Calculations on intermetallic AcGa [#63] with r²SCAN yield a mean Bader atomic volume of actinium of 31.6 Å3 and a mean Bader atomic volume of gallium of 30.5 Å3.
With r2SCAN+rVV10, we obtain for Cd3Te2Se [Cc] a single-crystal elastic constant C11 of 69.1 GPa, a single-crystal elastic constant C12 of 36.8 GPa, a single-crystal elastic constant C13 of 32.5 GPa, a single-crystal elastic constant C22 of 68.8 GPa, a single-crystal elastic constant C23 of 32.8 GPa and a single-crystal elastic constant C33 of 72.9 GPa.
Calculations on intermetallic MgPd<sub>3</sub>Cu<sub>2</sub> [#164] with r²SCAN yield a minimum palladium–copper bond distance d<sub>min</sub> of 2.57 angstrom and a minimum magnesium–palladium bond distance d<sub>min</sub> of 2.62 angstrom.
With r²SCAN, we obtain for intermetallic La<sub>5</sub>Cu<sub>2</sub>Ag<sub>5</sub> [#12] a hyperbolic window width of 0.00 eV and an average imaginary part of the interband relative permittivity (800–2500 nm) of 45.
With PET-OMat-S (machine-learned potential), we obtain for cobalt nickel silicide (CoNi<sub>5</sub>Si<sub>6</sub>) [#25] a lowest ω<sub>opt</sub>(Γ) (< 0 if imaginary) of 96.17 cm⁻¹.
With r²SCAN, we obtain for strontium indium gallium oxide (Sr<sub>2</sub>InGaO<sub>5</sub>) [#36] a n<sub>a</sub> of 1.996, a refractive index for polarisation parallel to the b-axis of 1.965 and a refractive index for light polarized along the c axis of 1.918.
Calculations on intermetallic Y<sub>2</sub>Zn<sub>5</sub>Sn [#63] with r²SCAN yield a ΔH<sub>f</sub> of -0.50 eV/atom.
Calculations on holes in Zn<sub>2</sub>Ge<sub>3</sub>O<sub>8</sub> [#12] with r2SCAN with spin–orbit coupling yield a maximum power factor per unit relaxation time (PF/τ) at 300 K of 12 ×10¹⁰ W/(m K² s), a maximum power factor per unit relaxation time (PF/τ) at 600 K of 22 ×10¹⁰ W/(m K² s) and a maximum power factor per unit relaxation time (PF/τ) at 900 K of 27 ×10¹⁰ W/(m K² s).
Calculations on intermetallic CaY<sub>4</sub>Zn<sub>5</sub> [#123] with r²SCAN yield an ε′(633 nm) of 0.96 and an imaginary permittivity ε″ at 633 nm of 16.
Calculations on Cs<sub>4</sub>UO<sub>2</sub>(PO<sub>4</sub>)<sub>2</sub> [#137] with r²SCAN yield an EFG tensor eigenvalue V<sub>zz</sub> for P of -3.71 ×10²¹ V/m² and a (V<sub>xx</sub> − V<sub>yy</sub>)/V<sub>zz</sub> at the P site of 0.72.
Calculations on Ca3Hg [Pnma] with r²SCAN yield an energy liberated by reaction with solid Al of 0.56 eV per Al atom and a first-step mass gain due to Al uptake of 3.2 %.
With r²SCAN, we obtain for Zr3Cu2Ga4 [C2/m] a bare intraband plasma frequency ħω_p of 3.21 eV, an unscreened plasma energy (minimum over polarisation directions) of 2.88 eV, a position of the lowest plasmon resonance of 15.83 eV, a solar energy absorption of an opaque layer of 49 %, a daylight transmission at 10 nm thickness of 28 % and a hyperbolic window width of 0.00 eV.
With r2SCAN with spin–orbit coupling, we obtain for In<sub>4</sub>GeS<sub>3</sub> [#139] (remark: The undoped crystal's own electrons and holes change the coefficient by 10 μV/K or more up to 10²¹ per cm³ at 300 K, up to 10²¹ at 600 K and up to 10²¹ at 900 K, and the second set's often at heavier doping and lower temperature too. Those values, of which some even have their sign reversed, hang on the overlap, and on giving electrons and holes the same relaxation time. r2SCAN can close a real gap. HSE06 gives these bands no gap) an intrinsic σ/τ along the a axis at 300 K of 590 ×10¹⁸ per Ω m s, an intrinsic σ/τ along the a axis at 600 K of 580 ×10¹⁸ per Ω m s, an intrinsic σ/τ along the a axis at 900 K of 570 ×10¹⁸ per Ω m s, a relaxation-time-normalized electrical conductivity of the undoped crystal parallel to the c axis at 300 K of 330 ×10¹⁸ per Ω m s, a relaxation-time-normalized electrical conductivity of the undoped crystal parallel to the c axis at 600 K of 330 ×10¹⁸ per Ω m s and a relaxation-time-normalized electrical conductivity of the undoped crystal parallel to the c axis at 900 K of 330 ×10¹⁸ per Ω m s.
Calculations on intermetallic CuAuAl<sub>4</sub> [#123] with r²SCAN yield a minimum copper–aluminum bond distance d<sub>min</sub> of 2.49 angstrom and a minimum gold–aluminum bond distance d<sub>min</sub> of 2.61 angstrom.
Calculations on LuSF [R-3m] (at 600 K) with r²SCAN yield a median mean free path of heat-carrying phonons of 16 nm, a median speed of heat-carrying phonons of 2.2 km s⁻¹ and a median lifetime of heat-carrying phonons of 5.9 ps.
With r2SCAN+rVV10, we obtain for amorphous SiO<sub>2</sub>-ZrO<sub>2</sub>-P<sub>2</sub>O<sub>5</sub> (23.6 mol% ZrO<sub>2</sub> and 2.6 mol% P<sub>2</sub>O<sub>5</sub>, balance SiO<sub>2</sub>) (remark: a learned potential made the glass) a Born effective charge averaged over O atoms of -1.78 e, a Born effective charge averaged over P atoms of 3.56 e, a Born effective charge averaged over Si atoms of 3.37 e and a Born effective charge averaged over Zr atoms of 4.41 e.
Calculations on TaWMo2 [P4/mmm] with r²SCAN yield a color coordinate L* of 78, a CIELAB a* of 4, a CIELAB b* of 0.00 and a CIE 1976 a,b chroma of 4.
With r²SCAN, we obtain for Ba3Ag3Ga8 [Immm] a volume per atom of 22.9 Å3/atom.
With r²SCAN, we obtain for the (001) surface of Cu2MnGaS4 [I-42m] (ending in half a plane of Cu over 2 S) a directionally averaged tensile surface stress of -0.3 N/m.
Calculations on amorphous La<sub>2</sub>O<sub>3</sub>-HfO<sub>2</sub> (42.9 mol% La<sub>2</sub>O<sub>3</sub>, balance HfO<sub>2</sub>) with r2SCAN+rVV10 (remark: a learned potential made the glass; this method failed its lab check; its conductivities tend to be low) yield a thermal conductivity (Allen-Feldman, 300 K) of 0.745 W/(m K) and an α(300 K) of 0.336 mm²/s.
Calculations on cubic ZrC(100) grown on cubic ZrN(100) with r2SCAN+rVV10 yield a work per unit area to separate the interface into two free surfaces of 4.13 J/m2, a shortest film–substrate distance of 2.26 angstrom and a Φ(ZrC) − Φ(ZrN) of 1.74 eV.
With HSE06, we obtain for N at an interstitial site in amorphous In<sub>0.1429</sub>Ga<sub>0.1429</sub>Zn<sub>0.1429</sub>O<sub>0.5714</sub> (site-averaged, electron reservoir at the VBM and atomic reservoir of N<sub>2</sub> molecules) (remark: this method failed its lab check; a learned potential made the glass) a formation energy in charge state +1 of 1.32 eV, a formation energy in charge state 0 of 3.27 eV, a formation energy in charge state -1 of 5.68 eV, a formation energy in charge state -2 of 9.39 eV and a formation energy in charge state -3 of 12.17 eV.
With PBE0, we obtain for the B-B pair (B<sub>Mg</sub>–B<sub>Mg</sub>) in MgO (magnesium oxide) an E<sub>bind</sub> for B<sub>Mg</sub><sup>+</sup> + B<sub>Mg</sub><sup>+</sup> → (B<sub>Mg</sub>–B<sub>Mg</sub>)<sup>2+</sup> (positive = bound) of 0.73 eV, an E<sub>bind</sub> for B<sub>Mg</sub><sup>0</sup> + B<sub>Mg</sub><sup>0</sup> → (B<sub>Mg</sub>–B<sub>Mg</sub>)<sup>0</sup> (positive = bound) of 4.66 eV and an E<sub>bind</sub> for B<sub>Mg</sub><sup>-</sup> + B<sub>Mg</sub><sup>0</sup> → (B<sub>Mg</sub>–B<sub>Mg</sub>)<sup>-</sup> (positive = bound) of 4.58 eV.
Calculations on PuCdPN [#166] with r²SCAN yield a 6d-projected local density of states at the Fermi level per eV per plutonium atom of 0.058, a 5f-projected local density of states at the Fermi level per eV per plutonium atom of 0.48, a 4d-projected local density of states at the Fermi level per eV per cadmium atom of 0.005, a 3p-projected local density of states at the Fermi level per eV per phosphorus atom of 0.077 and a 2p-projected local density of states at the Fermi level per eV per nitrogen atom of 0.014.
Calculations on zinc iron sulfide (ZnFe<sub>2</sub>S<sub>4</sub>) [#82] with r²SCAN yield a mass density of 3.51 g cm⁻³ and an atomization energy per atom of 3.85 eV/atom.
With r²SCAN, we obtain for a (01-12)-oriented surface of scandium hafnium nitride (Sc<sub>5</sub>Hf<sub>3</sub>N<sub>8</sub>) [#166] (top layer Sc<sub>3</sub>HfN<sub>4</sub>, then Sc<sub>2</sub>Hf<sub>2</sub>N<sub>4</sub> and, on the other side, top layer Sc<sub>2</sub>Hf<sub>2</sub>N<sub>4</sub>, then Sc<sub>3</sub>HfN<sub>4</sub>) an avg. surface energy γ<sub>s</sub> of 1.56 J/m2 and a mean tensile surface stress averaged over in-plane directions of 3.3 N/m.
With r²SCAN, we obtain for L10 TiGa [P4/mmm] a modulus of rigidity (G) of 81.0 GPa, a Young modulus of 201 GPa, a Poisson coefficient of 0.24, a mass density of 6.33 g cm⁻³, a bulk modulus of elasticity of 128 GPa and a universal anisotropic index of 0.54.
With r²SCAN, we obtain for intermetallic Sc<sub>2</sub>Ga<sub>5</sub>Al [#55] a bare intraband plasma frequency ħω_p of 6.04 eV, an unscreened plasma energy (minimum over polarisation directions) of 5.93 eV, a position of the lowest plasmon resonance of 14.77 eV, a LSPR quality factor −ε′/ε″ (λ = 633 nm) of 0.03, a solar energy absorption of an opaque layer of 33 % and a daylight transmission at 10 nm thickness of 9 %.
Calculations on Cd<sub>3</sub>MgSTe<sub>3</sub> [#156] with LDA (remark: doubtful: it includes the strain energy of another functional's geometry) yield a ΔH<sub>f</sub> of -0.50 eV/atom.
Calculations on rubidium silver tantalum sulfide (Rb<sub>2</sub>AgTaS<sub>4</sub>) [#70] with r2SCAN+rVV10 yield a hull distance of 0.0 meV per atom, an atomization energy per atom of 4.39 eV/atom, a mass density of 4.21 g cm⁻³ and a spin-orbit-corrected formation energy per atom of -1.208 eV/atom.
Calculations on magnesium manganese titanium sulfide (Mg<sub>2</sub>Mn<sub>3</sub>TiS<sub>8</sub>) [#12] with r²SCAN yield a single-crystal elastic constant C11 of 110 GPa, a single-crystal elastic constant C12 of 55.1 GPa, a single-crystal elastic constant C13 of 44.1 GPa, a single-crystal elastic constant C22 of 115 GPa, a single-crystal elastic constant C23 of 51.0 GPa and a single-crystal elastic constant C33 of 121 GPa.
Calculations on the (001) surface of CaCuSi4O10 [P4/ncc] (ending in half a plane of Ca over CuO4) with r²SCAN yield an outward relaxation of surface Ca atoms relative to the slab center of -0.63 angstrom.